Computed values

We ran r2SCAN meta-GGA on intermetallic SrIrGaAl3 in Pmma, no. 51 and found that its calculated energy band gap is 0.00 eV.

When the calcium iron zirconium nitride CaFeZr2N4 in Cmcm, no. 63 is calculated with r2SCAN meta-GGA, the calcium electric field gradient (Vzz) is 2.05 ×10²¹ V/m², the asymmetry parameter of the electric field gradient at Ca is 0.60, the magnitude of the Ca quadrupole coupling constant is 2.02 MHz, the max. NQR freq. (Ca) is 0.417 MHz, the iron electric field gradient (Vzz) is 4.14 ×10²¹ V/m² and the asymmetry parameter of the electric field gradient at Fe is 0.68.

When Li3Cd2SbO6 in C2/m, no. 12 is calculated with r2SCAN meta-GGA, the bulk modulus B is 90 GPa.

When Be2SnSiAs4 in I-4 (at 300 K) is calculated with r2SCAN meta-GGA, the lattice thermal conductivity along the a axis within a single 100 nm grain is 12 W/(m K), the lattice thermal conductivity κL of an individual 100 nm crystallite along the b axis is 12 W/(m K) and the single-grain lattice thermal conductivity κl (c axis, 100 nm grain) is 8.9 W/(m K).

When Al2B3N5 in R3m, no. 160 (at 5 GPa) is calculated with r2SCAN meta-GGA, the dilatation ΔV/V is -1.707 %.

We ran DFT (PBEsol) on the hafnium zirconium carbide HfZrC2 in Pmmn, no. 59 and found that its λep is 0.174 and its mean free path of electrons at 300 K is 22.20 nm.

We ran r2SCAN meta-GGA on TlCaO2Cl in P21/m and found that its me* (DOS) is 0.64 m₀, its conduction band effective density of states Nc at 300 K is 1.3e+19 cm^-3, its spacing of the two lowest CBs is 1.38 eV, its effective hole mass is 4.4 m₀, its valence band DOS mass is 8.7 m₀ and its effective density of states in the valence band at 300 K is 6.4e+20 cm^-3.

We ran r2SCAN meta-GGA on intermetallic Sc2Pt9Ag in P4/mmm, no. 123 and found that its scandium electric field gradient (Vzz) is -0.32 ×10²¹ V/m², its asymmetry parameter of the electric field gradient at Sc is 0.00, its magnitude of the Sc quadrupole coupling constant is 1.71 MHz, its max. NQR freq. (Sc) is 0.367 MHz, its silver electric field gradient (Vzz) is 1.75 ×10²¹ V/m² and its asymmetry parameter of the electric field gradient at Ag is 0.00.

When the intermetallic YSn2(010) surface in Cmcm, no. 63 is calculated with DFT (PBEsol), the γ_surf is 1.00 J/m2.

When YGe3 in Cmcm (at 300 K) is calculated with r2SCAN meta-GGA, the phonon frequency at which cumulative κ_lat reaches 50% of the total is 77 cm^-1 and the phonon frequency at which cumulative κ_lat reaches 90% of the total is 157 cm^-1.

When orthorhombic Sr2ScGaO5 is calculated with r2SCAN meta-GGA (remark: signs depend on the cell's orientation), the frequency-doubling coefficient d31 is -1.25 pm/V, the frequency-doubling coefficient d33 is 0.73 pm/V and the frequency-doubling coefficient d32 is -0.70 pm/V.

When the zirconium tantalum gallium carbide ZrTaGaC in P-6m2, no. 187 is calculated with r2SCAN meta-GGA, the optical absorption per unit volume of a small spherical particle in water between 400 and 700 nm is 14 μm²/μm³ and the optical absorption per unit volume of a small spherical particle in water between 700 and 1350 nm is 5.1 μm²/μm³.

When MgSb2O6 in P-31m, no. 162 is calculated with r2SCAN+U, scaled to measurement, the r²SCAN+U emission energy Eem of Mn²⁺ is 2.16 eV.

When the barium indium aluminum telluride BaInAlTe4 in P4/nbm, no. 125 is calculated with r2SCAN meta-GGA, the CBM effective mass is 0.26 m₀.

When Pd6Ag5Al in Cmmm is calculated with r2SCAN meta-GGA, the D(EF) is 0.20 per eV per atom.

When intermetallic Hf3Mo in Immm, no. 71 (in the unit cell of Ti3Mo) is calculated with LDA (VWN), the density of states within about 0.2 eV of the Fermi energy is 1.025 states/eV per atom and the average electron speed at the Fermi level is 4.314 10⁵ m/s.